Formula & Symmetry & Case & Method & Remark & Zero-phonon line for electron capture in charge state +3 [eV] & Relaxation energy for electron capture in charge state +3 [eV] & Average phonon energy for electron capture in charge state +3 [meV] & Lower-bound Huang-Rhys factor for capture of an electron by the defect with charge +3 & Classical activation energy for non-radiative electron capture by a centre of charge +3 [eV] & Peak photon energy emitted if electron capture by the +3 charge state is radiative [eV] \\
\hline
HfTl2Se3 & No. 11 & Hf_i & r2SCAN+rVV10 with HSE06 band edges & further charges may be stable & 0.65 & 0.18 & 16 & 11.4 & 0.31 & 0.47 \\